First-principles data

SiC in P63mc, B migration by the vacancy mechanism, 4H, on C's site, paired with a vacancy of C, charge -1
functional: HSE06
energy barrier for migration within the (0 0 1) plane: 4.17 eV
highest transition-state energy among solute hops: 3.31 eV

zinc blende aluminium nitride, interstitial aluminum diffusion, ion charge: 3, path: the easiest
functional: r²SCAN on a learned potential's paths
migration barrier: 2.64 eV

rhombohedral lithium metatantalate, interstitial boron diffusion, charge state +3
functional: HSE06
ΔEm ([1 2 -1] direction): 1.21 eV

wurtzite beryllium monoxide, interstitial germanium diffusion, charge state +4
functional: HSE06
remark: In r2SCAN another form that isn't compact lies up to 0.2 eV below the one that the barrier counts from
3D migration barrier: 2.82 eV

Si, Ta migration by the interstitial mechanism, diamond-cubic, charge 0, unpaired electrons: 1
functional: CCSD(T) embedded in RPA+
remark: If the spin changes on the way, to 3 unpaired electrons, the barrier in r2SCAN could be as low as 2.43 eV; If the spin changes on the way, to 3 unpaired electrons, the barrier in HSE06 could be as low as 2.36 eV; HSE06's own value at that k-point differs by 0.44 eV from that with the cell's usual sampling, so the defect's levels disperse or its state differs; The program warned of gap_may_close; The program warned of embedding_orbital_count_uncertain and gap_may_close
3D migration barrier: 2.79 eV

rutile titanium(IV) oxide, diffusion of oxygen-site fluorine via oxygen vacancies, charge state +3
functional: CCSD(T) embedded in RPA+
remark: The guest and the vacancy have formal charges of one sign, so they may repel, and be kept together only by the definition; this method missed its lab check
3D migration barrier: 1.39 eV

HfO2, C migration by the interstitial mechanism, polar orthorhombic, charge -2
functional: HSE06
remark: In earlier runs, with structures that HSE06 relaxed itself, its barrier was 1.23 eV, so r2SCAN's may not suit this or the later methods; this method missed its lab check
barrier height for migration in the [0 0 1] direction: 1.10 eV

B1 yttrium(III) nitride, vacancy-mediated yttrium self-diffusion, ion charge: 3, path: the easiest
functional: r²SCAN on a learned potential's paths
migration barrier: 3.02 eV